| formula | space group | case | method | linear specific heat coefficient γ [mJ/(mol K²)] | experiment |
|---|---|---|---|---|---|
| Co<sub>3</sub>PdNi<sub>4</sub> | C2/m | at 2.5 gigapascals | PBEsol+DMFT | 172.80 | - |
| Ta<sub>3</sub>MoAsP<sub>3</sub> | Amm2 | - | PBEsol+DMFT | 9.520 | - |
| Co4PdNi | P-6m2 | (11-20) surface, 3.8 Å film | PBEsol+DMFT | 262.62 | - |
| NbTi<sub>3</sub> | I4/mmm | - | PBEsol+DMFT | 21.488 | Ti0.75Nb0.25 (alloy): Sommerfeld coefficient = 8.45 mJ/(mol K²) (low-temperature specific heat) |